| Formula | Space group | Functional | Remark | Result |
|---|---|---|---|---|
| Al6P2As3Sb | No. 25 | SCAN+rVV10 | - | conventional cell volume (Z = 1) 274.0 Å³; volume per atom 22.84 Å³ |
| TiO2 (titanium oxide) | No. 227 | GFN1-xTB (tight binding) | - | unit cell volume 508.5 Å³; number of atoms in the cell 24 |
| ScV2GeB4 | No. 156 | r2SCAN meta-GGA | - | unit cell volume 82.56 Å³; number of formula units Z 1 |
| Hf2S | P63/mmc | AM05 | - | cell volume V 113.0 Å³; number of formula units Z 2 |
| Ga2AlSbAs2 | No. 119 | DFT (PBEsol) | - | conventional cell volume (Z = 2) 295.6 Å³; volume per atom 24.64 Å³ |
| NbW3 | P4/mmm | DFT-LDA | - | conventional cell volume 63.02 Å³; number of atoms in the cell 4; volume per atom 15.76 Å³ |
| sudburyite (PdSb) | No. 194 | DFT (PBE) | - | unit cell volume 84.36 Å³; number of atoms in the cell 4; volume per atom 21.09 Å³ |
| KInTe2 (potassium indium telluride) | No. 122 | SevenNet-0 (machine-learned potential) | - | unit-cell volume (Z = 4) 667.5 Å³ |
| B4N3P | P-6m2 | rev-vdW-DF2 | - | unit-cell volume (Z = 1) 85.37 Å³ |
| Pd-Cd-In compound Pd9Cd2In | No. 164 | optPBE-vdW | - | cell volume 199.0 Å³; number of formula units Z 1 |
| LaHfNO2 | No. 24 | SevenNet-0 (machine-learned potential) | - | volume of the conventional unit cell (Z = 4) 280.8 Å³ |
| RbAgS | P63/mmc | DFT-LDA | - | conventional cell volume (6 atoms) 148.7 Å³ |
| Rb4B4Se5S7 | No. 1 | PET-MAD-S 1.6+D3(BJ) (machine-learned potential) | - | volume of the conventional unit cell 478.1 Å³; number of formula units Z 1 |
| Pd-Au-Cu compound Pd5AuCu8 | No. 38 | DFT (PBEsol) | doubtful: it relaxed to a cell whose proportions differ from the given one's by over 8% | unit cell volume (28 atoms) 361.7 Å³ |
| AuAlS2 (gold aluminum sulfide) | No. 160 | DFT (PBEsol) | - | volume of the conventional unit cell (hexagonal axes) 214.1 Å³; number of formula units Z 3; volume per atom 17.84 Å³ |
| MgNiO2 (magnesium nickel oxide) | No. 123 | r2SCAN meta-GGA | - | unit-cell volume (4 atoms) 36.44 Å³ |
| Fe2Se3O12 | No. 14 | CHGNet 0.3.0 (machine-learned potential) | not the ground state | cell volume (Z = 4) 968.9 Å³ |
| Y2CI2 | No. 164 | r²SCAN+D4 | - | cell volume V 136.6 Å³; number of formula units Z 1; volume per atom 27.32 Å³ |
| CoNiAuCuN | No. 47 | DFT (PBEsol) | - | cell volume V 55.20 Å³; number of atoms in the cell 5 |
| CdOI2 | No. 160 | r²SCAN+rVV10 | - | unit-cell volume (hexagonal axes) 319.4 Å³; number of formula units Z 3; volume per atom 26.62 Å³ |
| B2 AuZn | - | DFT (PBE) | - | unit cell volume 32.37 Å³; number of atoms in the cell 2 |
| ScGeSi | F222 | PET-OMAD-S (machine-learned potential) | - | cell volume V (Z = 8) 431.6 Å³ |
| Y2BiO3Br3 | No. 59 | r²SCAN+rVV10 | - | unit cell volume (Z = 2) 371.0 Å³ |
| Rb2CaZnBr6 (rubidium calcium zinc bromide) | No. 225 | DFT (PBE) | - | unit cell volume 1344 Å³; number of formula units Z 4; volume per atom 33.60 Å³ |
| Ca2NiRhH6 (calcium nickel rhodium hydride) | No. 225 | DFT (PBEsol) | - | cell volume (Z = 4) 358.0 Å³ |
| Sc-Al compound Sc3Al | No. 139 | DFT (PBEsol) | - | cell volume V 167.9 Å³; number of formula units Z 2 |
| LiBiSn2Te4 (lithium bismuth tin telluride) | No. 12 | r²SCAN+rVV10 | - | cell volume V (16 atoms) 489.8 Å³; volume per atom 30.61 Å³ |
| Fr2AsIBr4 | No. 107 | PET-MAD-S 1.6 (machine-learned potential) | - | unit cell volume (16 atoms) 666.8 Å³; volume per atom 41.67 Å³ |
| Sn3Ge2Si | No. 8 | r2SCAN meta-GGA | - | cell volume (Z = 2) 337.3 Å³ |
| Ba-La-In compound Ba5LaIn6 | No. 71 | r2SCAN meta-GGA | - | unit cell volume (Z = 2) 892.6 Å³ |
| W-Ir-Ni compound W6IrNi | No. 200 | HSE06 hybrid DFT | - | unit cell volume (8 atoms) 120.1 Å³; volume per atom 15.01 Å³ |
| InBAl4N6 | No. 8 | MACE-MPA-0 (machine-learned potential) | - | volume of the unit cell (Z = 2) 254.4 Å³ |